compound  symmetry  functional  result
NiO6RbV  Imma  PET-OMat-S (machine-learned potential)  cell volume (Z = 4) 478.0 Å³
nickel disilicide  Fm-3m  GFN1-xTB (tight binding)  cell volume 179.5 Å³; number of atoms in the cell 12
AlAs6In5  Cm  PBE  cell volume 683.8 Å³; number of atoms in the cell 24; volume per atom 28.49 Å³
Au3NbSeTe3  R3m  PET-OMAD-S (machine-learned potential)  cell volume (hexagonal axes, Z = 3) 707.7 Å³; volume per atom 29.49 Å³
Cd4HgSSeTe3  Cm  vdW-DF-cx  cell volume 617.4 Å³; number of formula units Z 2; volume per atom 30.87 Å³
Cu2Mo2O7  P-1  HSE06  cell volume (Z = 2) 290.4 Å³
Ge6SiSn  Amm2  PBEsol  cell volume 381.7 Å³; number of formula units Z 2
NbSc  P-6m2  MACE-MPA-0 (machine-learned potential)  cell volume (Z = 1) 40.76 Å³; volume per atom 20.38 Å³
AlMgNi2  Fm-3m  WC  cell volume (16 atoms) 200.5 Å³
GeNi2Sc  P63/mmc  r2SCAN  cell volume (8 atoms) 112.9 Å³; volume per atom 14.11 Å³
BaCu3Si2  Cmcm  r2SCAN  cell volume (Z = 4) 409.2 Å³
AlBN2  Cm  r2SCAN+rVV10  cell volume (Z = 2) 71.43 Å³; volume per atom 8.929 Å³